First-principles data

* Zr4GaSi (P4/mcc): DFT (r2SCAN) states at the Fermi level per eV per atom of its element (Zr 4d) 0.88, states at the Fermi level per eV per atom of its element (Ga 4s) 0.016, states at the Fermi level per eV per atom of its element (Ga 4p) 0.36, states at the Fermi level per eV per atom of its element (Si 3p) 0.19
* ZrCoGe2 (P4/nmm): DFT (r2SCAN) states at the Fermi level per eV per atom of its element (Zr 4d) 0.59, states at the Fermi level per eV per atom of its element (Co 3d) 0.61, states at the Fermi level per eV per atom of its element (Ge 4s) 0.030, states at the Fermi level per eV per atom of its element (Ge 4p) 0.19
* Cr2Pd8As (Immm): DFT (r2SCAN) states at the Fermi level per eV per atom of its element (Cr 3d) 1.37, states at the Fermi level per eV per atom of its element (Pd 4d) 0.36, states at the Fermi level per eV per atom of its element (As 4s) 0.075, states at the Fermi level per eV per atom of its element (As 4p) 0.26
* La3Pt2Sn4 (C2/m): DFT (r2SCAN) states at the Fermi level per eV per atom of its element (La 5d) 0.52, states at the Fermi level per eV per atom of its element (La 4f) 0.073, states at the Fermi level per eV per atom of its element (Pt 5d) 0.24, states at the Fermi level per eV per atom of its element (Sn 5s) 0.017, states at the Fermi level per eV per atom of its element (Sn 5p) 0.34
* Ir4InSn6 (I-42m): DFT (r2SCAN) states at the Fermi level per eV per atom of its element (Ir 5d) 0.29, states at the Fermi level per eV per atom of its element (In 5s) 0.22, states at the Fermi level per eV per atom of its element (In 5p) 0.23, states at the Fermi level per eV per atom of its element (Sn 5s) 0.042, states at the Fermi level per eV per atom of its element (Sn 5p) 0.17
* SrPdCd2 (Cmcm): DFT (r2SCAN) states at the Fermi level per eV per atom of its element (Sr 4d) 0.84, states at the Fermi level per eV per atom of its element (Pd 4d) 0.15, states at the Fermi level per eV per atom of its element (Cd 4d) 0.007
* RbPtUSe3 (Cmcm): r²SCAN+rVV10 states at the Fermi level per eV per atom of its element (Pt 5d) 0.52, states at the Fermi level per eV per atom of its element (U 6d) 0.13, states at the Fermi level per eV per atom of its element (U 5f) 1.29, states at the Fermi level per eV per atom of its element (Se 4p) 0.19
* FeCoIr2 (I-4m2): DFT (r2SCAN) states at the Fermi level per eV per atom of its element (Fe 3d) 0.47, states at the Fermi level per eV per atom of its element (Co 3d) 1.35, states at the Fermi level per eV per atom of its element (Ir 5d) 0.74
* Ni2GaAl4 (R-3m): DFT (r2SCAN) states at the Fermi level per eV per atom of its element (Ni 3d) 0.30, states at the Fermi level per eV per atom of its element (Ga 4s) 0.042, states at the Fermi level per eV per atom of its element (Ga 4p) 0.47, states at the Fermi level per eV per atom of its element (Al 3p) 0.35
* Ba8PdSn2 (C2/m): DFT (r2SCAN) states at the Fermi level per eV per atom of its element (Ba 5d) 0.68, states at the Fermi level per eV per atom of its element (Pd 4d) 0.089, states at the Fermi level per eV per atom of its element (Sn 5s) 0.012, states at the Fermi level per eV per atom of its element (Sn 5p) 0.20
* PdGeBi (C2/m): DFT (r2SCAN) states at the Fermi level per eV per atom of its element (Pd 4d) 0.14, states at the Fermi level per eV per atom of its element (Ge 4s) 0.039, states at the Fermi level per eV per atom of its element (Ge 4p) 0.29, states at the Fermi level per eV per atom of its element (Bi 6s) 0.035, states at the Fermi level per eV per atom of its element (Bi 6p) 0.47
* MgNi2Ge2 (I4/mmm): DFT (r2SCAN) states at the Fermi level per eV per atom of its element (Ni 3d) 0.67, states at the Fermi level per eV per atom of its element (Ge 4s) 0.044, states at the Fermi level per eV per atom of its element (Ge 4p) 0.42